DFT results

When Ga2Se3S2 [Cm, #8] is calculated with rev-vdW-DF2 (remark: doubtful: it includes the strain energy of another functional's geometry), the mixing energy relative to Ga2Se5 and Ga2S5 in the I4/m structure is -23.56 meV atom⁻¹.